Simulation summary

| Crystal | Space group | Functional | Result |
|---|---|---|---|
| Na2In2SiS6 | Cc, monoclinic | BEEF-vdW | unit cell volume (Z = 4) 1151 Å³ |
| LaAlH6 | Fm-3m, cubic | r2SCAN | unit cell volume 509.2 Å³; number of atoms in the cell 32 |
| Bi2ZnZrO6 | Pc, monoclinic | r2SCAN+rVV10 | unit cell volume (20 atoms) 274.2 Å³ |
| Sr2PtCoSi2 | P-4m2 | PBEsol | unit cell volume 135.6 Å³; number of formula units Z 1; volume per atom 22.61 Å³ |
| Sr2TiRuO6 | P4/mmm | SevenNet-l3i5 (machine-learned potential) | unit cell volume 123.7 Å³; number of formula units Z 1 |
| B3 silver bromide | - | GFN1-xTB (tight binding) | unit cell volume 253.0 Å³; number of atoms in the cell 8 |
| PdPtAgIn | I4/mmm, tetragonal | AM05 | unit cell volume 264.0 Å³; number of formula units Z 4; volume per atom 16.50 Å³ |
| Y2GeTiO6 | R32, rhombohedral | PBEsol | unit cell volume (hexagonal axes, 30 atoms) 418.2 Å³; volume per atom 13.94 Å³ |